DFT results

- P3N5 in Imm2: DFT-HSE06 cell volume V (Z = 2) 174.2 Å³
- HfZrIr$_{6}$Ge$_{8}$ in Cm, no. 8: DFT-r2SCAN cell volume V 535.0 Å³, number of formula units Z 2
- TiAl2Si in I4/mmm: DFT-r2SCAN cell volume V (Z = 4) 237.1 Å³
- Rh$_{3}$P$_{2}$ in P$\bar{4}$m2, no. 115: DFT-r2SCAN cell volume V 69.40 Å³, number of atoms in the cell 5
- Ir3Ag7 in Cmmm: DFT-r2SCAN cell volume V (Z = 2) 334.2 Å³
- In$_{4}$SnBi$_{4}$ in I4/m, no. 87: r2SCAN+rVV10 cell volume V (18 atoms) 516.6 Å³
- MgPtNiAl in F$\bar{4}$3m, no. 216: DFT-r2SCAN cell volume V 219.9 Å³, number of formula units Z 4
- Hf$_{2}$CS in R3m, no. 160: OFR2 cell volume V (hexagonal axes) 175.1 Å³, number of formula units Z 3
- Fe$_{5}$AlMo$_{2}$O$_{12}$ in R3, no. 146: r2SCAN+U cell volume V (hexagonal axes, 60 atoms) 625.8 Å³
- Zr13Nb6C18O2 in R-3m: DFT-r2SCAN cell volume V (hexagonal axes, 117 atoms) 1450 Å³
- ScZrZn$_{2}$ in Cmcm, no. 63: DFT-PBEsol cell volume V 286.0 Å³, number of formula units Z 4
- MgTiIrRh in F-43m: DFT-r2SCAN cell volume V 232.5 Å³, number of formula units Z 4, volume per atom 14.53 Å³
- Mo3SnS5Se3 in P3m1: GFN1-xTB (tight binding) (remark: doubtful: it relaxed to a cell whose proportions differ from the given one's by over 8%) cell volume V 218.3 Å³, number of formula units Z 1
- CH$_{2}$O$_{2}$ in Pna2$_{1}$, no. 33: DFT-PBE cell volume V (20 atoms) 250.4 Å³
- Sc$_{4}$IrAg in F$\bar{4}$3m, no. 216: DFT-r2SCAN cell volume V (96 atoms) 1994 Å³, volume per atom 20.77 Å³
- Mn$_{2}$Fe$_{3}$ in C2/m, no. 12: DFT-PBEsol cell volume V (10 atoms) 107.1 Å³
- SnPbSeTe in P4/mmm: DFT-r2SCAN cell volume V 125.2 Å³, number of formula units Z 1
- CdCuAl$_{4}$O$_{8}$ in F$\bar{4}$3m, no. 216: DFT-PBE cell volume V 579.4 Å³, number of atoms in the cell 56
- Nb$_{4}$ReN$_{2}$ in I4/mmm, no. 139: DFT-r2SCAN cell volume V 187.3 Å³, number of formula units Z 2
- AgCo3 in Pm-3m: EAM (force field) cell volume V 51.56 Å³, number of formula units Z 1, volume per atom 12.89 Å³
- In$_{2}$Ga$_{3}$As$_{3}$Sb$_{2}$ in Imm2, no. 44: DFT-PBEsol cell volume V 542.0 Å³, number of formula units Z 2
- GeZnO$_{2}$ in Cmmm, no. 65: DFT-PBE cell volume V 247.5 Å³, number of formula units Z 4, volume per atom 15.47 Å³
- γ′-trinickel aluminide in Pm$\bar{3}$m, no. 221: PBE+D3 cell volume V 43.76 Å³, number of formula units Z 1, volume per atom 10.94 Å³
- MnS3 in R-3: DFT-PBE cell volume V (hexagonal axes, 24 atoms) 465.1 Å³, volume per atom 19.38 Å³